Within r2SCAN + spin-orbit coupling, BaAs2P in C2/m (remark: The undoped crystal's own electrons and holes change the coefficient by 10 μV/K or more up to 10¹⁸ per cm³ at 600 K and up to 10¹⁹ at 900 K, and the second set's often at heavier doping and lower temperature too. Those values, of which some even have their sign reversed, hang on the gap, and on giving electrons and holes the same relaxation time. r2SCAN usually makes a gap too narrow. HSE06 gives these bands a gap of 0.91 eV) is found to have an undoped conductivity-to-relaxation-time ratio in the third most conductive principal direction at 300 K of 5.4e-06 ×10¹⁸ per Ω m s, an undoped conductivity-to-relaxation-time ratio in the third most conductive principal direction at 600 K of 0.0061 ×10¹⁸ per Ω m s and an undoped conductivity-to-relaxation-time ratio in the third most conductive principal direction at 900 K of 0.088 ×10¹⁸ per Ω m s.
Within r2SCAN + spin-orbit coupling, Ga5P3Se3 in Pmm2 (remark: The undoped crystal's own electrons and holes change the coefficient by 10 μV/K or more up to 10¹⁸ per cm³ at 900 K, and the second set's often at heavier doping and lower temperature too. Those values hang on the gap, and on giving electrons and holes the same relaxation time. r2SCAN usually makes a gap too narrow. HSE06 gives these bands a gap of 1.58 eV) is found to have an intrinsic electrical conductivity divided by the relaxation time at 600 K of 0.00017 ×10¹⁸ per Ω m s and an intrinsic electrical conductivity divided by the relaxation time at 900 K of 0.0095 ×10¹⁸ per Ω m s.
Cd1 Ge2 Y2 in P4/mbm was studied in HSE06 + spin-orbit coupling, where its intrinsic electrical conductivity divided by the relaxation time at 300 K equals 180 ×10¹⁸ per Ω m s, its intrinsic electrical conductivity divided by the relaxation time at 600 K equals 180 ×10¹⁸ per Ω m s and its intrinsic electrical conductivity divided by the relaxation time at 900 K equals 180 ×10¹⁸ per Ω m s.
NiAs-type MgTe was studied in r2SCAN + spin-orbit coupling (remark: The undoped crystal's own electrons and holes change the coefficient by 10 μV/K or more up to 10¹⁸ per cm³ at 900 K, and the second set's often at heavier doping and lower temperature too. Those values hang on the gap, and on giving electrons and holes the same relaxation time. r2SCAN usually makes a gap too narrow. HSE06 gives these bands a gap of 1.24 eV), where its undoped conductivity σ along lattice vector a divided by scattering time τ at 600 K equals 5.6e-05 ×10¹⁸ per Ω m s, its undoped conductivity σ along lattice vector a divided by scattering time τ at 900 K equals 0.0048 ×10¹⁸ per Ω m s, its undoped electrical conductivity over relaxation time along the c axis at 600 K equals 9.9e-05 ×10¹⁸ per Ω m s and its undoped electrical conductivity over relaxation time along the c axis at 900 K equals 0.0076 ×10¹⁸ per Ω m s.
Bi1 Ru1 Se1 in P2$_1$/c was studied in r2SCAN + spin-orbit coupling (remark: The undoped crystal's own electrons and holes change the coefficient by 10 μV/K or more up to 10¹⁹ per cm³ at 600 K and up to 10²⁰ at 900 K, and the second set's often at heavier doping and lower temperature too. Those values, of which some even have their sign reversed, hang on the gap, and on giving electrons and holes the same relaxation time. r2SCAN usually makes a gap too narrow. HSE06 gives these bands a gap of 0.80 eV), where its undoped conductivity-to-relaxation-time ratio in the third most conductive principal direction at 300 K equals 0.00042 ×10¹⁸ per Ω m s, its undoped conductivity-to-relaxation-time ratio in the third most conductive principal direction at 600 K equals 0.094 ×10¹⁸ per Ω m s and its undoped conductivity-to-relaxation-time ratio in the third most conductive principal direction at 900 K equals 0.71 ×10¹⁸ per Ω m s.
Within r2SCAN + spin-orbit coupling, Y3Ag3SnS8 in R-3m (remark: The undoped crystal's own electrons and holes change the coefficient by 10 μV/K or more up to 10¹⁹ per cm³ at 600 K and up to 10²⁰ at 900 K, and the second set's often at heavier doping and lower temperature too. Those values, of which some even have their sign reversed, hang on the gap, and on giving electrons and holes the same relaxation time. r2SCAN usually makes a gap too narrow. HSE06 gives these bands a gap of 1.05 eV) is found to have an intrinsic electrical conductivity divided by the relaxation time at 300 K of 0.00060 ×10¹⁸ per Ω m s, an intrinsic electrical conductivity divided by the relaxation time at 600 K of 0.12 ×10¹⁸ per Ω m s and an intrinsic electrical conductivity divided by the relaxation time at 900 K of 0.91 ×10¹⁸ per Ω m s.
Within r2SCAN + spin-orbit coupling, As2 S1 Se2 in R-3m (remark: The undoped crystal's own electrons and holes change the coefficient by 10 μV/K or more up to 10¹⁸ per cm³ at 600 K and up to 10¹⁹ at 900 K, and the second set's often at heavier doping and lower temperature too. Those values hang on the gap, and on giving electrons and holes the same relaxation time. r2SCAN usually makes a gap too narrow. HSE06 gives these bands a gap of 0.80 eV) is found to have an undoped conductivity σ along lattice vector a divided by scattering time τ at 300 K of 2.8e-05 ×10¹⁸ per Ω m s, an undoped conductivity σ along lattice vector a divided by scattering time τ at 600 K of 0.029 ×10¹⁸ per Ω m s, an undoped conductivity σ along lattice vector a divided by scattering time τ at 900 K of 0.43 ×10¹⁸ per Ω m s, an undoped electrical conductivity over relaxation time along the c axis at 300 K of 1.2e-05 ×10¹⁸ per Ω m s, an undoped electrical conductivity over relaxation time along the c axis at 600 K of 0.012 ×10¹⁸ per Ω m s and an undoped electrical conductivity over relaxation time along the c axis at 900 K of 0.17 ×10¹⁸ per Ω m s.
Ba2 S6 Ta1 Zr1 in P2$_1$/c was studied in r2SCAN + spin-orbit coupling (remark: The undoped crystal's own electrons and holes change the coefficient by 10 μV/K or more up to 10²¹ per cm³ at 300 K, up to 10²¹ at 600 K and up to 10²¹ at 900 K, and the second set's often at heavier doping and lower temperature too. Those values, of which some even have their sign reversed, hang on the overlap, and on giving electrons and holes the same relaxation time. r2SCAN can close a real gap. HSE06 gives these bands no gap), where its intrinsic electrical conductivity divided by the relaxation time at 300 K equals 190 ×10¹⁸ per Ω m s, its intrinsic electrical conductivity divided by the relaxation time at 600 K equals 190 ×10¹⁸ per Ω m s and its intrinsic electrical conductivity divided by the relaxation time at 900 K equals 190 ×10¹⁸ per Ω m s.
O6 Rh2 W1 in P4$_2$/mnm was studied in HSE06 + spin-orbit coupling, where its undoped conductivity σ along lattice vector a divided by scattering time τ at 900 K equals 0.0073 ×10¹⁸ per Ω m s and its undoped electrical conductivity over relaxation time along the c axis at 900 K equals 0.0072 ×10¹⁸ per Ω m s.
Within HSE06 + spin-orbit coupling, beta-AuSe is found to have an undoped conductivity-to-relaxation-time ratio in the third most conductive principal direction at 300 K of 0.030 ×10¹⁸ per Ω m s, an undoped conductivity-to-relaxation-time ratio in the third most conductive principal direction at 600 K of 0.40 ×10¹⁸ per Ω m s and an undoped conductivity-to-relaxation-time ratio in the third most conductive principal direction at 900 K of 1.3 ×10¹⁸ per Ω m s.
Hf1 P2 in Pnma was studied in r2SCAN + spin-orbit coupling (remark: The undoped crystal's own electrons and holes change the coefficient by 10 μV/K or more up to 10²¹ per cm³ at 300 K, up to 10²¹ at 600 K and up to 10²¹ at 900 K, and the second set's often at heavier doping and lower temperature too. Those values, of which some even have their sign reversed, hang on the overlap, and on giving electrons and holes the same relaxation time. r2SCAN can close a real gap. HSE06 gives these bands no gap), where its undoped electrical conductivity over relaxation time along the c axis at 300 K equals 40 ×10¹⁸ per Ω m s, its undoped electrical conductivity over relaxation time along the c axis at 600 K equals 42 ×10¹⁸ per Ω m s and its undoped electrical conductivity over relaxation time along the c axis at 900 K equals 45 ×10¹⁸ per Ω m s.
Cu1 S2 Se1 Sn1 Y1 in Cmcm was studied in r2SCAN + spin-orbit coupling (remark: The undoped crystal's own electrons and holes change the coefficient by 10 μV/K or more up to 10¹⁸ per cm³ at 900 K, and the second set's often at heavier doping and lower temperature too. Those values hang on the gap, and on giving electrons and holes the same relaxation time. r2SCAN usually makes a gap too narrow), where its intrinsic electrical conductivity divided by the relaxation time at 600 K equals 0.00013 ×10¹⁸ per Ω m s and its intrinsic electrical conductivity divided by the relaxation time at 900 K equals 0.011 ×10¹⁸ per Ω m s.
Hf3 N4 in C2/m was studied in r2SCAN + spin-orbit coupling (remark: The undoped crystal's own electrons and holes change the coefficient by 10 μV/K or more up to 10¹⁸ per cm³ at 900 K, and the second set's often at heavier doping and lower temperature too. Those values hang on the gap, and on giving electrons and holes the same relaxation time. r2SCAN usually makes a gap too narrow. HSE06 gives these bands a gap of 1.88 eV), where its largest principal value of the undoped σ/τ tensor at 900 K equals 0.0072 ×10¹⁸ per Ω m s, its intrinsic conductivity per relaxation time σ/τ at 900 K along the second most conductive axis equals 0.0040 ×10¹⁸ per Ω m s and its undoped conductivity-to-relaxation-time ratio in the third most conductive principal direction at 900 K equals 0.0019 ×10¹⁸ per Ω m s.
Within HSE06 + spin-orbit coupling, Ge1 Na2 Zn1 in Cmcm is found to have an undoped electrical conductivity over relaxation time along the c axis at 300 K of 6.1 ×10¹⁸ per Ω m s, an undoped electrical conductivity over relaxation time along the c axis at 600 K of 11 ×10¹⁸ per Ω m s and an undoped electrical conductivity over relaxation time along the c axis at 900 K of 17 ×10¹⁸ per Ω m s.
Bi1 In2 S4 in Imma was studied in r2SCAN + spin-orbit coupling (remark: The undoped crystal's own electrons and holes change the coefficient by 10 μV/K or more up to 10²¹ per cm³ at 300 K, up to 10²¹ at 600 K and up to 10²¹ at 900 K, and the second set's often at heavier doping and lower temperature too. Those values, of which some even have their sign reversed, hang on the overlap, and on giving electrons and holes the same relaxation time. r2SCAN can close a real gap. HSE06 gives these bands no gap), where its undoped conductivity σ along lattice vector a divided by scattering time τ at 300 K equals 140 ×10¹⁸ per Ω m s, its undoped conductivity σ along lattice vector a divided by scattering time τ at 600 K equals 140 ×10¹⁸ per Ω m s, its undoped conductivity σ along lattice vector a divided by scattering time τ at 900 K equals 140 ×10¹⁸ per Ω m s, its intrinsic σ/τ along b at 300 K equals 240 ×10¹⁸ per Ω m s, its intrinsic σ/τ along b at 600 K equals 240 ×10¹⁸ per Ω m s and its intrinsic σ/τ along b at 900 K equals 240 ×10¹⁸ per Ω m s.
HgCdTeS in R3m was studied in HSE06 + spin-orbit coupling, where its intrinsic electrical conductivity divided by the relaxation time at 300 K equals 0.32 ×10¹⁸ per Ω m s, its intrinsic electrical conductivity divided by the relaxation time at 600 K equals 1.1 ×10¹⁸ per Ω m s and its intrinsic electrical conductivity divided by the relaxation time at 900 K equals 2.1 ×10¹⁸ per Ω m s.